Computed values

At the r2SCAN level, the copper nickel sulfide Cu2NiS2 (P-421m) shows a site magnetic moment (max.) of 0.47 Bohr magnetons, a saturation magnetisation μ_0M_s of 0.00 T, a modulus of the electron spin polarization P(EF) of 0.00 % and an energy of the lowest non-ferromagnetic order relative to the ferromagnetic state of -8 meV per magnetic atom.
According to r2SCAN+rVV10, CsCdBi (P4/nmm) has a Cd 4d partial density of states at the Fermi level per eV per Cd atom of 0.006, a Bi 6s partial density of states at the Fermi level per eV per Bi atom of 0.00 and a Bi 6p partial density of states at the Fermi level per eV per Bi atom of 0.25.
According to r2SCAN, ZrSnSb (P4/nmm) has an E_f of -0.55 eV/atom.
At the r2SCAN+rVV10 and r2SCAN level, the magnesium zinc selenide MgZnSe2 (R3m) (remark: signs depend on the cell's orientation) shows a piezoelectric coefficient e15 of -0.11 C/m2, a piezoelectric coefficient e22 of -0.10 C/m2, a piezoelectric coefficient e31 of -0.08 C/m2 and a piezoelectric coefficient e33 of 0.16 C/m2.
At the r2SCAN level, Ru2Sb3P (Pm) shows a K0 of 136 GPa.
According to r2SCAN, the Zr-Ta-Fe compound Zr2Ta3Fe (P63/mmc) has a product of resistivity and electron mean free path along the least favourable axis of 17.2 ×10⁻¹⁶ Ω m² and a current spin polarisation P of -1 %.
According to HSE06, a vacancy of Zr next to interstitial H in HfZrO4 (Pc) (an ordered alloy) (remark: the host may rearrange around v_Zr–H_i(0); the host may rearrange around v_Zr(-1); v_Zr can rearrange into a lower defect) has a binding energy ((v_{Zr}–H_{i})^× from v_{Zr}′ + H_{i}^•, > 0 is attractive) of 1.54 eV.
At the HSE06+BSE level, Ruddlesden-Popper Zn2K3F7 shows an Eb^exc of the direct-exciton ground state of 1.497 eV, an E_opt (first bright exciton) of 6.678 eV and a refractive index at 589 nm including excitonic effects of 1.510.
At the r2SCAN+rVV10 with HSE06 band edges level, substitutional Al on the Zr site in cesium actinium zirconium selenide Cs2Ac2ZrSe6 (C2/m) shows an unpaired electron count at charge +3 of 0.00, an unpaired electron count at charge +2 of 1, an unpaired electron count at charge +1 of 0.00, an unpaired electron count at charge 0 of 1 and an unpaired electron count at charge -1 of 0.00.
According to r2SCAN, the (110) surface plane of V-Ag compound V3Ag2 (I4/mmm) (film 4.2 angstroms in thickness) has an average nearest-neighbour interatomic distance of 2.448 Å, a film thickness t from the outermost nuclear positions of 2.251 Å and a shortest interatomic distance of 2.281 Å.
At the r2SCAN level, Zr2Pd2CuAgIn2 (P-4m2) shows a DOS at the Fermi level of 0.37 per eV per atom.
According to r2SCAN, the europium osmium phosphide EuOs2P2 (I4/mmm) has a Eu root mean square displacement (1D RMSD) at 298 K of 0.097 Å, an Os root mean square displacement (1D RMSD) at 298 K of 0.079 Å and a P root mean square displacement (1D RMSD) at 298 K of 0.081 Å.